At the DFT-r2SCAN level, Fe4 Pt5 (space group I4/mmm) shows a magnitude of the Fe spin magnetic moment with spin-orbit coupling of 3.32 Bohr magnetons, a magnitude of the Pt spin magnetic moment with spin-orbit coupling of 0.41 Bohr magnetons and a total spin moment (SOC included) of 14.85 μB per formula unit.
At the r2SCAN+U+rVV10 level, K2CoI5 (space group I4mm) shows a magnitude of the Co spin magnetic moment with spin-orbit coupling of 2.42 Bohr magnetons and a total spin moment (SOC included) of 2.07 μB per formula unit.
At the r2SCAN+U level, Tl2PbNiF6 (space group Pmmn) shows a magnitude of the Ni spin magnetic moment with spin-orbit coupling of 1.74 Bohr magnetons.
According to r2SCAN+U, CaPu2F7 (space group R-3m) has a magnitude of the Pu spin magnetic moment with spin-orbit coupling of 4.56 Bohr magnetons and a total spin moment (SOC included) of 10.73 μB per formula unit.
At the r2SCAN+U level, Co1 O24 P6 W3 (space group R3) shows a magnitude of the Co spin magnetic moment with spin-orbit coupling of 2.65 Bohr magnetons and a total spin moment (SOC included) of 1.15 μB per formula unit.
According to DFT-r2SCAN, Am1 Cs1 Nb2 O7 (space group Pmc2_1) has a magnitude of the Am spin magnetic moment with spin-orbit coupling of 5.22 Bohr magnetons and a total spin moment (SOC included) of 5.83 μB per formula unit.
At the r2SCAN+rVV10 level, Cl6 Pa1 Tl2 (space group P2_1/c) shows a magnitude of the Pa spin magnetic moment with spin-orbit coupling of 0.84 Bohr magnetons.
At the DFT-r2SCAN level, Ba2 O6 Pa1 Zr1 (space group P4/mmm) shows a magnitude of the Pa spin magnetic moment with spin-orbit coupling of 0.50 Bohr magnetons and a total spin moment (SOC included) of 0.70 μB per formula unit.
At the DFT-r2SCAN level, Fe2 Ir4 Y3 (space group P-1) shows a magnitude of the Fe spin magnetic moment with spin-orbit coupling of 2.91 Bohr magnetons and a total spin moment (SOC included) of 0.14 μB per formula unit.
At the r2SCAN+U level, α-plutonium sesquioxide shows a magnitude of the Pu spin magnetic moment with spin-orbit coupling of 4.20 Bohr magnetons and a total spin moment (SOC included) of 9.70 μB per formula unit.
At the DFT-r2SCAN level, TlRhF5 (space group C2/c) shows a magnitude of the Rh spin magnetic moment with spin-orbit coupling of 0.54 Bohr magnetons.
At the DFT-r2SCAN level, Ca4 Ce3 N8 Np1 (space group R-3m) shows a magnitude of the Np spin magnetic moment with spin-orbit coupling of 2.31 Bohr magnetons.
At the DFT-r2SCAN level, F8 In1 Pu2 (space group Cm) shows a magnitude of the Pu spin magnetic moment with spin-orbit coupling of 3.86 Bohr magnetons and a total spin moment (SOC included) of 8.68 μB per formula unit.
According to r2SCAN+U+rVV10, Cl1 I3 Ni2 (space group C2/m) has a magnitude of the Ni spin magnetic moment with spin-orbit coupling of 1.55 Bohr magnetons and a magnitude of the I spin magnetic moment with spin-orbit coupling of 0.15 Bohr magnetons.
At the r2SCAN+rVV10 level, F8 Hg2 In1 (space group C2/m) shows a magnitude of the Hg spin magnetic moment with spin-orbit coupling of 0.16 Bohr magnetons and a total spin moment (SOC included) of 0.93 μB per formula unit.
At the r2SCAN+rVV10 level, Cl6 Np1 Pb1 Tl1 (space group P-31c) shows a magnitude of the Np spin magnetic moment with spin-orbit coupling of 3.56 Bohr magnetons and a total spin moment (SOC included) of 3.88 μB per formula unit.
According to r2SCAN+rVV10, Br6 Tl3 Zr1 (space group P2_1/c) has a magnitude of the Zr spin magnetic moment with spin-orbit coupling of 0.58 Bohr magnetons and a total spin moment (SOC included) of 0.99 μB per formula unit.
At the DFT-r2SCAN level, FeRu3Ir4 (space group C2/m) shows a magnitude of the Fe spin magnetic moment with spin-orbit coupling of 3.13 Bohr magnetons.
At the DFT-r2SCAN level, U3Ni4Si4 (space group Immm) shows a magnitude of the U spin magnetic moment with spin-orbit coupling of 1.86 Bohr magnetons.
At the DFT-r2SCAN level, Li7 O6 Pt1 (space group R3) shows a magnitude of the Pt spin magnetic moment with spin-orbit coupling of 0.15 Bohr magnetons and a total spin moment (SOC included) of 0.47 μB per formula unit.
According to DFT-r2SCAN, Al1 Fe1 Hf1 (space group Imma) has a magnitude of the Hf spin magnetic moment with spin-orbit coupling of 0.41 Bohr magnetons, a magnitude of the Fe spin magnetic moment with spin-orbit coupling of 2.30 Bohr magnetons and a total spin moment (SOC included) of 1.42 μB per formula unit.
At the r2SCAN+U level, Mo1 O6 Ra2 Yb1 (space group R-3m) shows a magnitude of the Yb spin magnetic moment with spin-orbit coupling of 0.67 Bohr magnetons, a magnitude of the Mo spin magnetic moment with spin-orbit coupling of 0.48 Bohr magnetons and a total spin moment (SOC included) of 0.09 μB per formula unit.
At the DFT-r2SCAN level, Nb2FeCoIr2Zn2 (space group P-4m2) shows a magnitude of the Fe spin magnetic moment with spin-orbit coupling of 2.49 Bohr magnetons, a magnitude of the Co spin magnetic moment with spin-orbit coupling of 1.58 Bohr magnetons and a magnitude of the Ir spin magnetic moment with spin-orbit coupling of 0.14 Bohr magnetons.
At the DFT-r2SCAN level, VNi12Sb3 (space group P4/mmm) shows a magnitude of the V spin magnetic moment with spin-orbit coupling of 0.24 Bohr magnetons and a total spin moment (SOC included) of 1.71 μB per formula unit.